DFT results

Q: What does r2SCAN+rVV10 with HSE06 band edges give for antisite mercury on the indium sublattice in HgIn4P4S in R3m (3a site at (0, 0, 0.6))?
A: The acceptor ionization energy (0/-1) is 0.04 eV and the (0/-1) charge transition level below the CBM is 1.13 eV.

Task: estimate the DD-RSH-CAM result for a chlorine dopant on an oxygen site in InSiO3 in P-31m.
Answer: (+1/0) charge transition level above the VBM 4.51 eV, donor ionization energy (+1/0) 1.26 eV, acceptor ionization energy (0/-1) 5.09 eV and (0/-1) charge transition level below the CBM 0.68 eV

Task: estimate the HSE result for La on Zr's site in amorphous ZrO2 (mean over sites) (remark: this method failed its lab check; a learned potential made the glass).
Answer: acceptor ionization energy (0/-1) 0.99 eV and (0/-1) charge transition level below the CBM 4.22 eV

Q: What does PBE0 give for N on O's site next to interstitial F in InGaZnO4 in P2/m (an ordered alloy) (remark: N_O–F_i(+2) can rearrange into a lower defect; N_O–F_i(+1) can rearrange into a lower defect; the host may rearrange around N_O–F_i(+1); N_O–F_i can rearrange into a lower defect)?
A: The (+2/+1) charge transition level above the VBM is 0.42 eV.